- Cs$_{6}$Gd$_{2}$I$_{5}$Cl$_{7}$ (P1): DFT-PBE total moment μ$_{tot}$ 14.0 μB per formula unit
- Ta3Fe3Co5Sn (Cm): DFT-r2SCAN (remark: another spin order may be lower) total moment μ$_{tot}$ 11.77 μB per formula unit
- TaNbTiVO8 (Cm): DFT-HSE06 (remark: another spin order may be lower) total moment μ$_{tot}$ 2.60 μB per formula unit
- Sb$_{4}$Te$_{3}$ (R-3m): rev-vdW-DF2 total moment μ$_{tot}$ 0.00 μB per formula unit
- AlIO3Ti (R-3): DFT-r2SCAN total moment μ$_{tot}$ 0.00 μB per formula unit
- TiCuZn7Al7P8S8 (R3m): r2SCANh total moment μ$_{tot}$ 0.00 μB per formula unit
- InGa$_{3}$O$_{6}$ (Cm): DFT-HSE06 total moment μ$_{tot}$ 0.00 μB per formula unit
- FeCo$_{2}$Pd$_{3}$ (P4/mmm): DFT-r2SCAN (remark: the magnetic order is undecided) total moment μ$_{tot}$ 7.8 μB per formula unit
- NaLi$_{3}$Au$_{2}$In$_{2}$ (P-4m2): DFT-PBEsol total moment μ$_{tot}$ 0.00 μB per formula unit
- Sc$_{11}$Se$_{12}$ (Cmmm): DFT-r2SCAN total moment μ$_{tot}$ 0.00 μB per formula unit
- BaB$_{2}$S$_{4}$ (Cc): DFT-r2SCAN total moment μ$_{tot}$ 0.00 μB per formula unit
- MnSn$_{2}$TaO$_{8}$ (Cmmm): r2SCAN+U total moment μ$_{tot}$ 0.00 μB per formula unit